| crystal | symmetry | theory | shortest wavelength with anomalous dispersion in a waveguide [nm] |
|---|---|---|---|
| Zn(N3)2 | C2 | MPB, on r2SCAN with the gap of HSE06 | 725 |